When Ir₁₇MnLa₂₇ [P1] is calculated with r2SCAN, the unit cell volume (Z = 1) is 1213 Å³ and the volume per atom is 26.96 Å³.
We ran MACE-MPA-0 (machine-learned potential) on SnSi₃ [P1] and found that its unit cell volume is 254.5 Å³ and its number of formula units Z is 3.
When BiW [P2/m] is calculated with r2SCAN+rVV10, the unit-cell volume (Z = 40) is 1982 Å³ and the volume per atom is 24.77 Å³.
We ran SevenNet-0 (machine-learned potential) on NiCl [Fm3̄m] and found that its unit-cell volume is 121.9 Å³ and its number of atoms in the cell is 8.
We ran r2SCAN on TiZr₂HfC₂N₂ [C2/m] and found that its volume of the conventional unit cell is 188.7 Å³ and its number of formula units Z is 2.
We ran PBEsol on PdMgSrGe₂ [I4̄m2] and found that its volume of the unit cell (Z = 2) is 203.1 Å³ and its volume per atom is 20.31 Å³.
We ran HSE06 on HfCu₂Ba₂S₅ [C2/m] and found that its volume of the unit cell (Z = 2) is 448.6 Å³.
When Cd₄AuRbAs₂ [R3̄m] is calculated with r2SCAN, the unit cell volume (hexagonal axes, Z = 3) is 653.0 Å³.
When PbMg15Ta8N24 [P1] is calculated with r2SCANh, the unit-cell volume is 645.6 Å³ and the number of formula units Z is 1.
When NbTiBaNaO₆ [R3m] is calculated with HSE06, the unit cell volume (hexagonal axes) is 378.3 Å³ and the number of atoms in the cell is 30.
When Fe4IrMnSi2 [P-4m2] is calculated with r2SCAN (remark: doubtful), the unit cell volume is 94.56 Å³ and the number of formula units Z is 1.
When V₂MnS₄ [P1̄] is calculated with PBEsol (remark: not the ground state; doubtful), the cell volume V is 100.7 Å³ and the number of formula units Z is 1.
We ran PBEsol on Sn₃MgSe₃Te [Pmm2] and found that its unit cell volume is 210.5 Å³ and its number of formula units Z is 1.
We ran PBEsol+D3 on matlockite-type BaFBr [P4/nmm] and found that its unit cell volume is 144.9 Å³ and its number of atoms in the cell is 6.
We ran PBEsol on NiRuPt₂Si₄ [Pm] and found that its conventional cell volume (8 atoms) is 110.3 Å³.
We ran PBEsol on Ni₂LaB₂C [I4/mmm] and found that its conventional cell volume (12 atoms) is 136.5 Å³.